{"compound": "AlGaAs (87.5% Al)/Al0.125Ga0.875As0.9375P0.0625 heterojunction, pseudomorphic on GaAs(001)", "method": "HSE06 with spin–orbit coupling", "CBO (Al0.125Ga0.875As0.9375P0.0625 relative to Al0.875Ga0.125As) [eV]": -0.057, "VBO (Al0.875Ga0.125As relative to Al0.125Ga0.875As0.9375P0.0625) [eV]": -0.417, "calculated bandgap of Al0.875Ga0.125As [eV]": 1.965, "calculated bandgap of Al0.125Ga0.875As0.9375P0.0625 [eV]": 1.491}
{"compound": "GaAsSb (50% Sb)/AlAsSb (56.25% Sb) heterojunction, pseudomorphic on InP(110)", "method": "HSE06 with spin–orbit coupling", "CBO (AlAs0.4375Sb0.5625 relative to GaAs0.5Sb0.5) [eV]": 0.322, "VBO (GaAs0.5Sb0.5 relative to AlAs0.4375Sb0.5625) [eV]": 0.351, "calculated bandgap of GaAs0.5Sb0.5 [eV]": 0.726, "calculated bandgap of AlAs0.4375Sb0.5625 [eV]": 1.399}